First-principles data

crystal  symmetry  case  theory  binding energy (positive if they attract) (Fermi level at mid-gap) [eV]  binding energy (positive if they attract) (between neutral defects) [eV]
hexagonal La2O3  P-3m1  Si on La's site next to interstitial O  HSE06  1.04  2.46